We ran r2SCAN on Rb2NbI6 (Fm-3m) and found that its unit cell volume is 1521 Å³ and its number of atoms in the cell is 36.
When Tl3Cu2PdBr8 (P-3m1) is calculated with r2SCAN+rVV10, the cell volume (14 atoms) is 408.7 Å³ and the volume per atom is 29.19 Å³.